Au5InGe [P4/mmm, no. 123] / GGA-PBEsol / density of states within about 0.4 eV of the Fermi level: 0.320 states/eV per atom
half-Heusler YNiSb (110) deposited on orthorhombic CsS (101) / r2SCAN+rVV10 / work of separation: 1.64 J/m² / shortest distance across: 2.30 Å / interface dipole: 2.80 eV
NaH [Fm-3m] / GW (G0W0@PBE) / theoretical band gap: 6.1 eV
NaBiVCl6 [P-31c] / r2SCAN + spin-orbit coupling / spin magnetisation: 0.15 T